{"formula": "TlBrF(201) surface", "sg": "No. 127", "xc": "r²SCAN+rVV10", "remark": "perhaps lowered by a distortion", "surface energy [J/m²]": 0.24}
{"formula": "ScCo2Sn2(113) surface", "sg": "No. 59", "xc": "r²SCAN", "surface energy [J/m²]": 1.26}
{"formula": "Y2Hf4Ga3N3(310) surface", "sg": "No. 63", "xc": "r²SCAN", "surface energy [J/m²]": 1.56}
{"formula": "HfVSi(111) surface", "sg": "No. 129", "xc": "r²SCAN", "surface energy [J/m²]": 2.41}
{"formula": "BaIrF6(10-10) surface", "sg": "No. 148", "case": "terminated by F over half a layer of F and F", "xc": "r²SCAN", "surface energy [J/m²]": 0.34}
{"formula": "Rb2LaSb4O12F", "sg": "R-3", "case": "(0001) surface", "xc": "r²SCAN+rVV10", "surface energy [J/m²]": 0.17}
{"formula": "Cs2KHgInTeS3(101) surface", "sg": "No. 14", "xc": "r²SCAN", "surface energy [J/m²]": 0.16}
{"formula": "CaPdGe3(110) surface", "sg": "No. 223", "case": "differently terminated", "xc": "r²SCAN", "surface energy [J/m²]": 0.70}
{"formula": "Li5NbO5(010) surface", "sg": "No. 12", "xc": "r²SCAN", "surface energy [J/m²]": 0.63}
{"formula": "marcasite-type FeSe2(010) surface", "case": "terminated by Se over Fe", "xc": "r²SCAN", "surface energy [J/m²]": 1.13}
{"formula": "ordered NbSe0.25S0.75(11-20) surface", "sg": "No. 187", "xc": "GGA-PBEsol", "surface energy [J/m²]": 1.30}
{"formula": "AgIn2AsS2", "sg": "I-4m2", "case": "(001) surface", "xc": "r²SCAN+rVV10", "remark": "may be polar", "surface energy [J/m²]": 1.10}
{"formula": "Hf2Nb5Tc(001) surface", "sg": "No. 25", "xc": "r²SCAN", "surface energy [J/m²]": 2.23}
{"formula": "Na2Mg(CO3)2", "sg": "R-3", "case": "(0001) surface", "xc": "r²SCAN", "surface energy [J/m²]": 0.34}
{"formula": "ThPa2Te3", "sg": "Cmcm", "case": "(112) surface", "xc": "r²SCAN+rVV10", "remark": "perhaps lowered by a distortion", "surface energy [J/m²]": 0.85}
{"formula": "TiFeIrGa(331) surface", "sg": "No. 216", "xc": "r²SCAN+rVV10", "remark": "may be polar", "surface energy [J/m²]": 2.56}
{"formula": "Rb2CuBr2Cl2(110) surface", "sg": "No. 64", "case": "terminated by half a layer of Cl over half a layer of Br, half a layer of Rb, half a layer of Cu, half a layer of Rb, half a layer of Br, half a layer of Cl and Cl", "xc": "r²SCAN+rVV10", "surface energy [J/m²]": 0.28}
{"formula": "La4In2O(100) surface", "sg": "No. 139", "case": "12.2 Å thick film", "xc": "HSE03", "remark": "doubtful: it includes the strain energy of another functional's geometry", "surface energy [J/m²]": 0.87}
{"formula": "V5B6(001) surface", "sg": "No. 51", "xc": "r²SCAN", "surface energy [J/m²]": 3.90}
{"formula": "CaNi4As2(211) surface", "sg": "No. 136", "case": "ISPIN = 1", "xc": "r²SCAN", "surface energy [J/m²]": 1.25}
{"formula": "K2Hg3Sn2", "sg": "R-3m", "case": "(12-32) surface", "xc": "r²SCAN+rVV10", "surface energy [J/m²]": 0.29}
{"formula": "Zn2Sn2SbAs3(310) surface", "sg": "No. 5", "xc": "r²SCAN+rVV10", "surface energy [J/m²]": 0.81}
{"formula": "LiZn5Sn5VN12", "sg": "Pc", "case": "(011) surface", "xc": "r²SCAN", "remark": "may be polar", "surface energy [J/m²]": 1.58}
{"formula": "SmBi3O6", "sg": "Pa-3", "case": "(100) surface", "xc": "r²SCAN", "surface energy [J/m²]": 0.36}
{"formula": "MgRh2S4(110) surface", "sg": "No. 227", "xc": "r²SCAN", "remark": "may be polar", "surface energy [J/m²]": 1.17}
{"formula": "Lu7Bi8ScO32(101) surface", "sg": "No. 23", "xc": "r²SCAN", "remark": "may be polar", "surface energy [J/m²]": 1.14}
{"formula": "orthorhombic LaTiO3(001) surface", "xc": "r²SCAN+rVV10", "surface energy [J/m²]": 1.42}
{"formula": "Li2Te2O5(10-2) surface", "sg": "No. 4", "xc": "r²SCAN", "surface energy [J/m²]": 0.23}
{"formula": "CuBe3BS5", "sg": "C2221", "case": "(011) surface", "xc": "r²SCAN", "surface energy [J/m²]": 0.58}
{"formula": "SrHOI", "sg": "Pnma", "case": "(010) surface, 10.5 Å film", "xc": "vdW-DF-cx", "remark": "doubtful: it includes the strain energy of another functional's geometry", "surface energy [J/m²]": 0.64}
{"formula": "CsAsTe(101) surface", "sg": "No. 114", "xc": "r²SCAN+rVV10", "surface energy [J/m²]": 0.21}
{"formula": "alpha-SnWO4(121) surface", "xc": "r²SCAN", "surface energy [J/m²]": 0.40}